Calculated properties

ordered Cd0.2Hg0.8S0.4Se0.6 (I-4m2), (100) facet, 4.3 Å slab by HSE -> surface electron affinity 3.86 eV
KCeP4O12 (P2_1) by r²SCAN+U -> bulk modulus 46 GPa
CrNi6Bi (P4/mmm) by MACE-MPA-0 (machine-learned potential) -> lowest optical phonon at the zone centre (negative if imaginary) 78.70 cm⁻¹
SrRu2IrGa4 (R-3m) by r²SCAN -> unscreened plasma energy of free electrons 4.09 eV, least unscreened plasma energy over polarisations 0.99 eV, lowest plasmon 16.23 eV, sunlight absorbed by an opaque piece 46 %, daylight through a 10 nm film 32 %, width of hyperbolic range 0.18 eV